Computed values

Hf₂AlN MAX phase by r2SCAN meta-GGA => ħω_p 4.4 eV, root-mean-square Fermi velocity 0.60 ×10⁶ m/s, ħω_ln 23 meV, ħω̄_2 32 meV, λ⟨ω²⟩ 340 meV², phonon energy at which the cumulative electron-phonon coupling λ(ω) reaches half its total 22 meV